Compound & Symmetry & Functional & Remark & Net moment [μB/formula unit] \\
\hline
B31 MnP & - & DFT (PBE) & other calculations of this phase find no net moment & 1.38 \\
Sc2VAl3 & R-3m & r2SCAN meta-GGA & - & 0.00 \\
MgV2O5 & Pmmn, #59 & r2SCAN+U & - & 0.00 \\
Mn2Pt5Zn & P4/mmm & r2SCAN meta-GGA & - & 9.2 \\
NaMnH3 & Pm-3m & DFT (PBEsol) & not the ground state & 0.00 \\
Co4ZnSi3 & R3, #146 & DFT (PBEsol) & - & 1.60 \\
PtSe2 & P63/m, #176 & HSE06 hybrid DFT & - & 0.00 \\
Mn3V2O8 & P-1, #2 & HSE06 hybrid DFT & another spin order may be lower & 15.00 \\
YbAu & Pm-3m, #221 & r2SCAN meta-GGA & - & 0.00 \\
Cs3VS4 & I-43m, #217 & DFT (PBE) & - & 0.00 \\
SrCu2(BO3)2 & I-42m, #121 & r2SCAN meta-GGA & - & 0.00 \\
HfNb2TiO8 & P2/m & HSE06 hybrid DFT & another spin order may be lower & 2.00 \\
Sr3SnCl8 & Pm, #6 & r2SCAN+rVV10 & - & 0.00 \\
NaTi2O2N & P-3m1, #164 & r2SCAN meta-GGA & - & 0.00 \\
Hf2NiAl3 & R-3m & r2SCAN meta-GGA & - & 0.00 \\
Cs2AgMnF6 & Fm-3m, #225 & DFT (PBEsol) & another spin order may be lower & 4.0 \\
CdV2O4 & Fd-3m, #227 & DFT (PBEsol) & not the ground state & 4.00 \\
Ni4FePt3 & I4/mmm, #139 & DFT (PBE) & another spin order may be lower & 6.73 \\
BaIrPH & P4/nmm & r2SCAN meta-GGA & - & 0.00 \\
MoSn3S8 & R-3m, #166 & WC & not the ground state & 1.62 \\
MnCo2Ga3 & P4/mmm, #123 & r2SCAN meta-GGA & other calculations of this phase find no net moment & 2.63 \\
CdPtO3 & R-3, #148 & r2SCAN meta-GGA & - & 0.00 \\
Ag8ReSb7Te16 & R-3m & DFT-LDA & - & 0.00 \\
Na4CuP2 & R-3m, #166 & r2SCAN meta-GGA & - & 0.75 \\
Sc3Co2Ga9 & Immm, #71 & r2SCAN meta-GGA & - & 0.00 \\
Mn3Ni2 & P4/mmm, #123 & DFT (PBEsol) & doubtful & 9.21 \\
CsAuF4 & I4/mcm, #140 & r2SCAN+rVV10 & - & 0.00 \\
Ca2GeO4 & Pnma & r2SCAN meta-GGA & - & 0.00 \\
Ti3VO8 & C222, #21 & r2SCAN+U+rVV10 & the magnetic order is undecided & 1.00 \\
LiFeSi2O6 & P32, #145 & r2SCAN+U & - & 0.00 \\
Cs12Hg11GeSb12Se36 & Cm & HSE06 hybrid DFT & - & 0.00 \\
Mn2NiCdSb2 & R3m, #160 & DFT (PBEsol) & another spin order may be lower & 7.43 \\